Calculated properties

[HSE06] triclinic Cs₂ZrBr₃Cl₃ [No. 1] (remark: doubtful: it includes the strain energy of another functional's geometry): mixing enthalpy with respect to P3̄m1 Cs₂ZrCl₆ and P3̄m1 Cs₂ZrBr₆ = 2.949 meV per atom